First-principles data

Formula & Space group & System & Functional & Result \\
\hline
monoclinic Na$_2$Y$_2$NpSe$_6$ & C2/m, no. 12 & recoil-free γ-ray resonance absorption by neptunium-237 & r²SCAN+rVV10 & δ$_{IS}$ (Np, rel. to NpAl$_2$) -1 mm/s \\
rhombohedral Ca$_2$NpIr$_3$ & R$\bar{3}$m, no. 166 & recoil-free γ-ray resonance absorption by neptunium-237 & DFT-r2SCAN & δ$_{IS}$ (Np, rel. to NpAl$_2$) -44 mm/s \\
trigonal LiNpI$_6$ & P$\bar{3}$1m, no. 162 & recoil-free γ-ray resonance absorption by neptunium-237 & r²SCAN+rVV10 & δ$_{IS}$ (Np, rel. to NpAl$_2$) -9 mm/s \\
trigonal YNiNpO$_6$ & P$\bar{3}$1c, no. 163 & recoil-free γ-ray resonance absorption by neptunium-237 & DFT-r2SCAN & δ$_{IS}$ (Np, rel. to NpAl$_2$) -82 mm/s \\
orthorhombic Cs$_2$KNpO$_5$ & Immm, no. 71 & recoil-free γ-ray resonance absorption by neptunium-237 & DFT-r2SCAN & δ$_{IS}$ (Np, rel. to NpAl$_2$) -81 mm/s; e²qQ for Np -90.71 mm/s; Np-site V$_{zz}$ -46.4 ×10²¹ V/m²; neptunium electric field gradient (EFG) asymmetry parameter 0.11 \\
K2CaNpTe4 & P2/m & 237Np Mössbauer spectrum & r²SCAN+rVV10 & δ$_{IS}$ (Np, rel. to NpAl$_2$) 5 mm/s \\
Cs2Ag2NpTe4 & C2/m & 237Np Mössbauer spectrum & r²SCAN+rVV10 & δ$_{IS}$ (Np, rel. to NpAl$_2$) 8 mm/s \\
monoclinic NpO(AsO$_4$) & C2/c, no. 15 & recoil-free γ-ray resonance absorption by neptunium-237 & DFT-r2SCAN & δ$_{IS}$ (Np, rel. to NpAl$_2$) -35 mm/s \\